Computed values

Formula	Space group	Method	Result
Bi₃Pd₃La	P6₃/m	r2SCAN+rVV10	states at the Fermi level per eV per atom of its element (La 5d) 0.81; states at the Fermi level per eV per atom of its element (La 4f) 0.061; states at the Fermi level per eV per atom of its element (Pd 4d) 0.25; states at the Fermi level per eV per atom of its element (Bi 6s) 0.059; states at the Fermi level per eV per atom of its element (Bi 6p) 0.75
Zn₃MnCa₂Ge₄	P4̄m2	r2SCAN	states at the Fermi level per eV per atom of its element (Ca 3d) 0.11; states at the Fermi level per eV per atom of its element (Mn 3d) 0.14; states at the Fermi level per eV per atom of its element (Zn 3d) 0.008; states at the Fermi level per eV per atom of its element (Ge 4s) 0.027; states at the Fermi level per eV per atom of its element (Ge 4p) 0.19
Ni₂Mg₄La	P4₂/mnm	r2SCAN	states at the Fermi level per eV per atom of its element (La 5d) 0.88; states at the Fermi level per eV per atom of its element (La 4f) 0.074; states at the Fermi level per eV per atom of its element (Ni 3d) 0.37
PtThSi	I4₁md	r2SCAN	states at the Fermi level per eV per atom of its element (Th 6d) 0.99; states at the Fermi level per eV per atom of its element (Th 5f) 0.26; states at the Fermi level per eV per atom of its element (Pt 5d) 0.24; states at the Fermi level per eV per atom of its element (Si 3p) 0.40
Ag₆MgSc₂	C2/m	r2SCAN	states at the Fermi level per eV per atom of its element (Sc 3d) 1.10; states at the Fermi level per eV per atom of its element (Ag 4d) 0.041
Ni₄CaGeP₂	P4/mmm	r2SCAN	states at the Fermi level per eV per atom of its element (Ca 3d) 0.22; states at the Fermi level per eV per atom of its element (Ni 3d) 0.69; states at the Fermi level per eV per atom of its element (Ge 4s) 0.027; states at the Fermi level per eV per atom of its element (Ge 4p) 0.43; states at the Fermi level per eV per atom of its element (P 3p) 0.29
Ru2AgZn9	P4/mmm	r2SCAN	states at the Fermi level per eV per atom of its element (Ru 4d) 0.99; states at the Fermi level per eV per atom of its element (Ag 4d) 0.030; states at the Fermi level per eV per atom of its element (Zn 3d) 0.008
GaPdBa	Pbcm	r2SCAN	states at the Fermi level per eV per atom of its element (Ba 5d) 0.48; states at the Fermi level per eV per atom of its element (Pd 4d) 0.12; states at the Fermi level per eV per atom of its element (Ga 4s) 0.041; states at the Fermi level per eV per atom of its element (Ga 4p) 0.41
HfNbMnFe	F-43m	r2SCAN	states at the Fermi level per eV per atom of its element (Hf 5d) 0.14; states at the Fermi level per eV per atom of its element (Nb 4d) 0.25; states at the Fermi level per eV per atom of its element (Mn 3d) 0.34; states at the Fermi level per eV per atom of its element (Fe 3d) 0.46
Sn₂Al₃NiCa₃	P6̄2m	r2SCAN	states at the Fermi level per eV per atom of its element (Ca 3d) 0.24; states at the Fermi level per eV per atom of its element (Ni 3d) 0.20; states at the Fermi level per eV per atom of its element (Al 3p) 0.28; states at the Fermi level per eV per atom of its element (Sn 5s) 0.011; states at the Fermi level per eV per atom of its element (Sn 5p) 0.39
Sn₂TeS	R3̄m	r2SCAN+rVV10	states at the Fermi level per eV per atom of its element (Sn 5s) 0.001; states at the Fermi level per eV per atom of its element (Sn 5p) 0.009; states at the Fermi level per eV per atom of its element (Te 5s) 0.003; states at the Fermi level per eV per atom of its element (Te 5p) 0.002; states at the Fermi level per eV per atom of its element (S 3p) 0.002
FeSc₂B₆	Pbam	r2SCAN	states at the Fermi level per eV per atom of its element (Sc 3d) 0.30; states at the Fermi level per eV per atom of its element (Fe 3d) 0.54; states at the Fermi level per eV per atom of its element (B 2p) 0.056